| crystal | space group | functional | logarithmically averaged phonon energy ħω_log including SOC [meV] | London penetration depth λ$_{L}$ in the clean limit, including SOC [nm] | clean-limit coherence length with SOC [nm] | superconducting gap variation over the Fermi surface with SOC [%] | twice the first moment of the Eliashberg function α²F(ω) with SOC [meV²] |
|---|---|---|---|---|---|---|---|
| Bi$_{3}$La | Pm$\bar{3}$m | PBEsol | 5.7 | 54 | 82 | 12 | 53 |